crystal	space group	system	functional	remark	result
Hf2TiPd4P4	Pm	-	r2SCAN	-	nearest-neighbour bond length d(Pd–P) 2.38 Å; nearest-neighbour bond length d(Ti–P) 2.45 Å; nearest-neighbour bond length d(Hf–P) 2.63 Å
FeSnF6·6H2O	R-3	-	HSE06	-	magnitude of the largest Fe magnetic moment within atomic spheres 3.53 μ_B
CaLaCrMoO6	Pc	-	r2SCAN+U	-	nearest-neighbour bond length d(Cr–O) 1.96 Å; nearest-neighbour bond length d(Mo–O) 2.00 Å; nearest-neighbour bond length d(Ca–O) 2.37 Å; nearest-neighbour bond length d(La–O) 2.39 Å
ordered Mg0.8Zn0.2O	C2/m	Sm substituting for Zn, growth conditions most conducive to defect formation	r2SCAN with HSE06 band edges	further charges may be stable	defect formation energy at the valence band maximum (q = +1) -0.84 eV
AgMg2GaS4(1 1 0) slab	I-42m	S termination above 2 Mg, from the bulk band edges	HSE06	-	conduction band minimum below the vacuum level 3.48 eV
Ag2HgSnSe2S2	C2	-	r2SCAN + SOC	The undoped crystal's own electrons and holes change the coefficient by 10 μV/K or more up to 10¹⁸ per cm³ at 300 K, up to 10¹⁹ at 600 K and up to 10²⁰ at 900 K, and the second set's often at heavier doping and lower temperature too. Those values, of which some even have their sign reversed, hang on the gap, and on giving electrons and holes the same relaxation time. r2SCAN usually makes a gap too narrow. HSE06 gives these bands a gap of 0.74 eV	intrinsic carrier conc. (T = 300 K) 7.4e+16 per cm³; intrinsic carrier conc. (T = 600 K) 1.9e+18 per cm³; intrinsic carrier conc. (T = 900 K) 8e+18 per cm³
CaAgCl6	R-3m	on the lattice of BaAgCl6	HSE06	-	calculated band gap 0.00 eV
NbRh3Ga2	P4/mmm	-	r2SCAN	-	ΔE_f -0.69 eV/atom